DFT results

r²SCAN+U run on monoclinic Ag2NiSnF8 (space group P2/m) finished: electron effective mass for density of states calculations = 0.56 m_e, effective density of states in the conduction band at room temperature = 1.1e+19 cm⁻³, separation between the lowest conduction band and the next one of the same spin = 1.45 eV, hole eff. mass = 9.3 m_e, density-of-states mass m_d* for holes = 16 m_e, 300 K effective density of valence-band states N_V = 1.6e+21 cm⁻³
r²SCAN + spin-orbit coupling run on monoclinic Bi4V2O11 (space group Cm), electrons in the conduction band finished: maximum PF/τ at room temperature = 5.0 ×10¹⁰ W/(m K² s), maximum PF/τ at 600 K = 10 ×10¹⁰ W/(m K² s), maximum PF/τ at 900 K = 13 ×10¹⁰ W/(m K² s)